| Crystal | Space group | Method | Result |
|---|---|---|---|
| ScNi6Al6 | Immm | r2SCAN | E_hull 61 meV atom⁻¹; cohesive energy per atom 4.72 eV per atom; DOS(E_F) 0.54 per eV per atom; γ_bare 16.4 mJ/(mol K²); mass density 5.51 g/cm^3 |
| ScZr2Te4 | C2/m | r2SCAN+rVV10 | E_hull 6 meV atom⁻¹; cohesive energy per atom 4.94 eV per atom; DOS(E_F) 0.46 per eV per atom; γ_bare 7.63 mJ/(mol K²); mass density 6.37 g/cm^3; formation energy per atom including spin-orbit coupling -1.193 eV per atom |
| FeNiRh2 | I4/mmm | r2SCAN | E_hull 52 meV atom⁻¹; cohesive energy per atom 5.13 eV per atom; DOS(E_F) 0.62 per eV per atom; γ_bare 5.84 mJ/(mol K²); mass density 10.47 g/cm^3 |
| Pt4Au | Immm | r2SCAN | E_hull 44 meV atom⁻¹; cohesive energy per atom 5.19 eV per atom; DOS(E_F) 1.48 per eV per atom; γ_bare 17.45 mJ/(mol K²); mass density 20.68 g/cm^3 |
| TlRuOCl4 | C2/m | r2SCAN+rVV10 | E_hull 45 meV atom⁻¹; cohesive energy per atom 3.43 eV per atom; DOS(E_F) 0.22 per eV per atom; γ_bare 3.57 mJ/(mol K²); mass density 5.21 g/cm^3; formation energy per atom including spin-orbit coupling -0.959 eV per atom |
| CaPd9Sb2 | P4/mmm | r2SCAN | E_hull 39 meV atom⁻¹; cohesive energy per atom 4.11 eV per atom; DOS(E_F) 0.29 per eV per atom; γ_bare 8.2 mJ/(mol K²); mass density 10.41 g/cm^3; formation energy per atom including spin-orbit coupling -0.434 eV per atom |
| KCuRu2O8 | R-3 | r2SCAN | E_hull 70 meV atom⁻¹; cohesive energy per atom 4.32 eV per atom; DOS(E_F) 0.26 per eV per atom; γ_bare 7.2 mJ/(mol K²); mass density 4.18 g/cm^3 |
| Pt3Sb2S2 | I2_13 | r2SCAN | E_hull 158 meV atom⁻¹; cohesive energy per atom 4.39 eV per atom; DOS(E_F) 0.20 per eV per atom; γ_bare 3.29 mJ/(mol K²); mass density 10.3 g/cm^3; formation energy per atom including spin-orbit coupling -0.352 eV per atom |
| La2RhZn | P2_1/m | r2SCAN | E_hull 21 meV atom⁻¹; cohesive energy per atom 4.26 eV per atom; DOS(E_F) 0.70 per eV per atom; γ_bare 6.60 mJ/(mol K²); mass density 7.16 g/cm^3 |
| EuMgGe | Pnma | r2SCAN | E_hull 0.0 meV atom⁻¹; cohesive energy per atom 3.25 eV per atom; DOS(E_F) 0.41 per eV per atom; γ_bare 2.88 mJ/(mol K²); mass density 5.67 g/cm^3 |
| Mg6PdPt5 | Cmmm | r2SCAN | E_hull 1 meV atom⁻¹; cohesive energy per atom 4.45 eV per atom; DOS(E_F) 0.20 per eV per atom; γ_bare 5.6 mJ/(mol K²); mass density 10.98 g/cm^3; formation energy per atom including spin-orbit coupling -0.848 eV per atom |
| TiNb6In2 | C2/m | r2SCAN | E_hull 67 meV atom⁻¹; cohesive energy per atom 5.38 eV per atom; DOS(E_F) 0.78 per eV per atom; γ_bare 16.47 mJ/(mol K²); mass density 8.24 g/cm^3 |
| MgCoGa3 | Pnma | r2SCAN | E_hull 85 meV atom⁻¹; cohesive energy per atom 3.12 eV per atom; DOS(E_F) 0.55 per eV per atom; γ_bare 6.45 mJ/(mol K²); mass density 6.11 g/cm^3 |
| TaNb3Ru4 | P4/mmm | r2SCAN | E_hull 61 meV atom⁻¹; cohesive energy per atom 6.84 eV per atom; DOS(E_F) 0.87 per eV per atom; γ_bare 16.40 mJ/(mol K²); mass density 11.31 g/cm^3; formation energy per atom including spin-orbit coupling -0.286 eV per atom |
| Pd2AlSn4 | R-3m | r2SCAN | E_hull 100 meV atom⁻¹; cohesive energy per atom 3.86 eV per atom; DOS(E_F) 0.36 per eV per atom; γ_bare 5.95 mJ/(mol K²); mass density 7.72 g/cm^3; formation energy per atom including spin-orbit coupling -0.305 eV per atom |
| Ba6RhAu2O | P2_1/c | r2SCAN | E_hull 65 meV atom⁻¹; cohesive energy per atom 3.63 eV per atom; DOS(E_F) 0.64 per eV per atom; γ_bare 15.1 mJ/(mol K²); mass density 6.44 g/cm^3; formation energy per atom including spin-orbit coupling -0.894 eV per atom |